Q: What does RPBE give for Mg$_3$HgTe$_4$ in P-43m, cubic?
A: The unit cell volume is 289.2 Å³ and the number of formula units Z is 1.

Task: estimate the DFT (PBEsol) result for Mg$_2$ScPd$_2$ in P-3m1, trigonal.
Answer: conventional cell volume (5 atoms) 95.71 Å³

Task: estimate the DFT (PBEsol) result for CsRb$_2$TlCl$_4$ in I4/mmm, tetragonal.
Answer: volume of the conventional unit cell (Z = 2) 570.5 Å³ and volume per atom 35.66 Å³

Task: estimate the DFT (r2SCAN) result for Na$_2$OsF$_7$ in P2$_1$/c, monoclinic.
Answer: unit cell volume (Z = 4) 483.6 Å³

Q: What does hybrid DFT (HSE06) give for Mo2N in P-31m?
A: The cell volume V is 107.4 Å³, the number of atoms in the cell is 9 and the volume per atom is 11.93 Å³.

Q: What does MACE-MPA-0 (machine-learned potential) give for HZO in P-4m2, tetragonal?
A: The unit cell volume (6 atoms) is 69.21 Å³.

Task: estimate the GFN1-xTB (tight binding) result for 3R-niobium disulphide (remark: doubtful: it relaxed to a cell whose proportions differ from the given one's by over 8%).
Answer: unit cell volume (hexagonal axes) 143.6 Å³ and number of atoms in the cell 9

Q: What does DFT (PBEsol) give for BiIn$_3$Se$_2$Te$_4$ in Imm2, orthorhombic?
A: The conventional cell volume is 566.9 Å³ and the number of atoms in the cell is 20.

Task: estimate the HISS+SOC result for Ag$_2$HgSnS$_2$Se$_2$ in Fmm2, orthorhombic.
Answer: volume of the conventional unit cell (32 atoms) 835.1 Å³

Q: What does DFT (r2SCAN) give for zirconium diarsenide in Pnma, orthorhombic?
A: The unit cell volume is 230.5 Å³ and the number of atoms in the cell is 12.

Task: estimate the DFT (r2SCAN) result for PdPt$_5$Sb$_2$ in Pbam, orthorhombic.
Answer: volume of the conventional unit cell 274.2 Å³ and number of atoms in the cell 16

Task: estimate the DFT (PBEsol) result for hcp zinc in P6$_3$/mmc, hexagonal.
Answer: unit-cell volume (2 atoms) 28.76 Å³ and volume per atom 14.38 Å³